{"compound": "Cr5Te8", "space_group": "C2/m, no. 12", "method": "MACE-MPA-0 (machine-learned potential)", "remark": "doubtful: it relaxed to a cell whose proportions differ from the given one's by over 8%", "cell volume [Å³]": 670.9, "number of formula units Z": 2}